Simulation summary

niobium platinum silicide NbPtSi (P4/nmm) | HSE06 | conventional cell volume (Z = 2): 92.00 Å³
cadmium mercury telluride CdHg$_{3}$Te$_{4}$ (I$\bar{4}$2m) | optPBE-vdW | conventional cell volume: 595.7 Å³ | number of formula units Z: 2